Calculated properties

According to DFT-PBEsol, Zr2CAs in P63/mmc has a unit-cell volume (Z = 2) of 127.9 Å³.

According to DFT-PBEsol, Zr3GeO8 in I-42m has a unit-cell volume of 260.7 Å³, a number of formula units Z of 2 and a volume per atom of 10.86 Å³.